Calculated properties

InGaAlN₃ (P3m1), (112̄0) surface, 9.9 Å thick film | DFT (PBE) | conduction band minimum below the vacuum level 4.4 eV
NaSrSbF₆ (P3) | r2SCAN meta-GGA | formation energy -3.2 eV/atom
Hf2TiC3 (P-3m1) | DFT-LDA | bulk modulus 267 GPa
SrZnOSe (P63mc) | r2SCAN meta-GGA | O p character of the valence band edge 11 %
Fe₃Co₄RhB₂ (P4/mbm) | DFT (PBE) | calculated band-gap energy 0.0 eV
Ca₂AgGa (Fm3̄m) | PBEsol with the coupling to phonons | linear specific heat coefficient 8.34 mJ/(mol K²)
MoNbSi (P3m1), on the lattice of TaNbSi | r2SCAN meta-GGA | average DOS within approximately ±0.2 eV of the Fermi level 0.614 states/eV per atom | mean Fermi speed 5.710 10⁵ m/s | orientationally averaged unscreened plasma frequency 5.634 eV | ω_p (basal plane) 5.746 eV | Drude plasma energy ħω_p along the c axis 5.402 eV | product of resistivity and electron mean free path, averaged over directions 9.523 10⁻¹⁶ Ω m²
alpha-LiAlO₂, external pressure of 4.5 GPa | rSCAN | calculated minimum vertical band gap 8.042 eV
Sr3NiO4 (Immm) | r²SCAN+U+rVV10 | calculated smallest direct gap 2.81 eV
NaY(CN2)2 (R-3m) | DFT (PBEsol) | density 2.81 g/cm³
Na₂ClF (P4/mmm) | r2SCAN meta-GGA | calculated band-gap energy 6.1 eV
K2Na3Au5H15 (I4/mmm) | r2SCAN meta-GGA | mean atomic volume 13 Å^3/atom